{"formula": "B11 ZrAg", "case": "Pd_Ag, 1 of 16 replaced", "xc": "r²SCAN+D3(BJ)-ATM", "DOS near EF (about ±0.4 eV) [states/eV per atom]": 0.520}
{"formula": "geversite (platinum diantimonide)", "xc": "r2SCAN meta-GGA", "DOS near EF (about ±0.4 eV) [states/eV per atom]": 0.129}
{"formula": "hexagonal tantalum disilicide", "xc": "GGA-PBE", "DOS near EF (about ±0.4 eV) [states/eV per atom]": 0.302}
{"formula": "tetragonal intermetallic Zr2Ga", "sg": "I4/mcm", "case": "neutral Zr_Ga, 24-atom supercell", "xc": "GGA-PBE", "DOS near EF (about ±0.4 eV) [states/eV per atom]": 0.931}
{"formula": "B32 LiZn", "case": "Cd_Zn, 1 of 16 replaced", "xc": "GGA-PBEsol", "DOS near EF (about ±0.4 eV) [states/eV per atom]": 0.315}
{"formula": "tetragonal copper manganese antimonide (CuMnSb)", "sg": "I-4m2", "case": "neutral Mn_Sb, 24-atom supercell", "xc": "DFT-LDA", "DOS near EF (about ±0.4 eV) [states/eV per atom]": 0.428, "DOS spin polarization near EF [%]": -15.03, "net spin magnetisation per cell [Bohr magnetons]": 4.525, "largest on-site spin moment [Bohr magnetons]": 4.234}
{"formula": "CsCl-type MgRh", "sg": "Pm-3m", "xc": "GGA-PBEsol", "DOS near EF (about ±0.4 eV) [states/eV per atom]": 0.825, "polycrystalline shear modulus in the Voigt-Reuss-Hill approximation [GPa]": 63.66, "VRH Young's modulus [GPa]": 163.9, "single-crystal elastic constant C11 [GPa]": 186.5, "single-crystal elastic constant C12 [GPa]": 99.69, "single-crystal elastic constant C44 [GPa]": 82.30}
{"formula": "tetragonal Si2GeC", "sg": "P-4m2", "xc": "r2SCAN meta-GGA", "DOS near EF (about ±0.4 eV) [states/eV per atom]": 0.120}
{"formula": "cubic intermetallic IrPd3", "sg": "Pm-3m", "xc": "GGA-PBEsol", "DOS near EF (about ±0.4 eV) [states/eV per atom]": 1.430, "polycrystalline shear modulus in the Voigt-Reuss-Hill approximation [GPa]": 97.23, "VRH Young's modulus [GPa]": 258.1, "Γ-point frequency of the computational cell's topmost phonon branch [cm⁻¹]": 231.9, "mixing enthalpy (reference states: Pd and Ir, both in space group Fm-3m) [meV/atom]": 127.4, "Poisson's ratio νH in the Hill approximation": 0.327}
{"formula": "cubic ordered Zr0.75Ti0.25C", "sg": "Pm-3m", "xc": "GGA-PBE", "DOS near EF (about ±0.4 eV) [states/eV per atom]": 0.166, "ΔE_mix vs. Fm-3m ZrC and Fm-3m TiC [meV/atom]": 65.57}
{"formula": "orthorhombic HfWVIrO8", "sg": "Pmmm", "xc": "GGA-PBEsol", "DOS near EF (about ±0.4 eV) [states/eV per atom]": 0.426, "DOS spin polarization near EF [%]": 51.89, "largest on-site spin moment [Bohr magnetons]": 1.469, "ΔE_mix vs. Pmmm HfWV2O8 and Pmmm HfWIr2O8 [meV/atom]": 12.27}
{"formula": "Cd", "sg": "Fm-3m", "xc": "DFT-LDA", "remark": "doubtful", "DOS near EF (about ±0.4 eV) [states/eV per atom]": 0.366}
{"formula": "orthorhombic osmium carbide (OsC2)", "sg": "Immm", "case": "with the lattice vectors of OsB2", "xc": "r²SCAN+rVV10", "DOS near EF (about ±0.4 eV) [states/eV per atom]": 0.272}
{"formula": "monoclinic intermetallic Ru4Co2Cu2Al7", "sg": "Cm", "xc": "GGA-PBEsol", "DOS near EF (about ±0.4 eV) [states/eV per atom]": 0.648, "DOS spin polarization near EF [%]": -28.03, "largest on-site spin moment [Bohr magnetons]": 1.585}
{"formula": "orthorhombic lead tin sulfide (PbSn3S8)", "sg": "Cmmm", "xc": "r2SCAN meta-GGA", "DOS near EF (about ±0.4 eV) [states/eV per atom]": 0.187}